At the PBEsol level, Sr2FeVO6 in P4/mmm, No. 123 (remark: other calculations of this phase find no net moment) shows a total spin moment per formula unit of 3.13 μB.

According to r2SCAN, RbAgBr3 in P21/c, No. 14 has a magnetic moment per formula unit of 0.00 μB.

According to r2SCAN, FeCoSi2 in P21, No. 4 has a net magnetic moment of 1.05 μB per formula unit.

According to r²SCAN+D3, Na3Bi3O8 in P2/m has a net magnetic moment of 0.00 μB per formula unit.

At the r2SCAN level, V5Te8 in C2/m, No. 12 shows a magnetic moment of 9.18 μB/formula unit.

According to HSE06, UWB4 in Cmmm (remark: doubtful; other calculations of this phase find no net moment) has a total magnetic moment of 1.67 μB/formula unit.

At the PBEsol level, CoNiCu2 in Imm2, No. 44 (remark: another spin order may be lower) shows a total magnetic moment per formula unit of 1.92 μB.

At the PBE0 level, Ba4Mg3(CO3)6(C2O4) in C2, No. 5 shows a total spin moment per formula unit of 0.00 μB.

At the r²SCAN+rVV10 level, LaTiSbS6 in Cmc21, No. 36 shows a net magnetic moment per formula unit of 0.00 μB.

At the AK13 level, Ba2NiN2 in Fmmm, No. 69 shows a total spin moment of 0.00 μB/formula unit.

At the r²SCAN+U level, CrSb2O6 in P-3, No. 147 shows a magnetic moment per formula unit of 0.00 μB.

According to HISS, Zn4NiMnGa2 in P4/mmm, No. 123 (remark: not the ground state) has a net moment per formula unit of 4.65 μB.

At the r²SCAN+rVV10 level, CaGeP2S6 in P21/c shows a magnetic moment of 0.00 μB/formula unit.

At the r2SCAN level, Ca13Zr6O18 in R-3, No. 148 shows a total magnetic moment per formula unit of 0.00 μB.

At the r2SCAN level, Ta3Ni2Ge in Fd-3m, No. 227 shows a net magnetic moment per formula unit of 0.00 μB.

According to r²SCAN+U, Ce2Te4O11 in C2/c, No. 15 has a total spin moment of 2.00 μB per formula unit.

According to r²SCANh, antiperovskite Ca3TlN has a magnetic moment of 0.00 μB per formula unit.

According to r2SCAN, Ni3In in I4/mmm, No. 139 has a magnetic moment of 0.00 μB per formula unit.

According to HSEsol, SrAuP in P63/mmc has a total magnetic moment per formula unit of 0.00 μB.

At the HSE06 level, Th2AsON in Cmme shows a net moment of 0.00 μB/formula unit.

At the r²SCAN+rVV10 level, PdCr2Te6 in P-31m, No. 162 shows a magnetic moment per formula unit of 0.00 μB.

According to r2SCAN, Zr2O in Pnnm, No. 58 has a net magnetic moment of 0.00 μB per formula unit.

At the r2SCAN level, Ru2Ge in Pnma shows a total magnetic moment of 0.00 μB/formula unit.

At the r2SCAN level, Sr4O2(SO4)S in P21, No. 4 shows a total magnetic moment of 0.00 μB/formula unit.

At the r2SCAN level, LaScSiS in Cmcm, No. 63 shows a magnetic moment of 0.00 μB/formula unit.

According to PBE, Nb2TiVO8 in Cm, No. 8 (remark: another spin order may be lower) has a net magnetic moment of 2.13 μB/formula unit.

At the r²SCAN+rVV10 level, InNbTe3 in P3 (remark: the magnetic order is undecided) shows a total magnetic moment of 0.73 μB/formula unit.

At the r2SCAN level, Zr5Bi3O in P63/mcm, No. 193 shows a total magnetic moment of 0.00 μB per formula unit.

At the HSEsol level, BaPbHf2S6 in P21/m, No. 11 shows a net magnetic moment of 0.00 μB/formula unit.

According to r2SCAN, BaNd2Cr2O7 in I4/mmm, No. 139 (remark: 4f moments left out) has a total spin moment of 0.00 μB/formula unit.

According to r2SCAN, CaNi2Si3 in I4/mmm, No. 139 has a net magnetic moment per formula unit of 0.00 μB.

At the WC level, TaV2MoO6 in R3, No. 146 (remark: doubtful; other calculations of this phase find no net moment) shows a total magnetic moment per formula unit of 2.98 μB.